DFT results

Compound, Symmetry, Method, Result
SrCa2Ni9, R-3m, r2SCAN, Sr 4d projected DOS at the Fermi level (states/eV per Sr atom) 0.18; Ca 3d projected DOS at the Fermi level (states/eV per Ca atom) 0.15; Ni 3d projected DOS at the Fermi level (states/eV per Ni atom) 0.74
Ca8Pt2Ga, #12, r2SCAN, Ca 3d projected DOS at the Fermi level (states/eV per Ca atom) 0.44; Pt 5d projected DOS at the Fermi level (states/eV per Pt atom) 0.066; Ga 4s projected DOS at the Fermi level (states/eV per Ga atom) 0.018; Ga 4p projected DOS at the Fermi level (states/eV per Ga atom) 1.21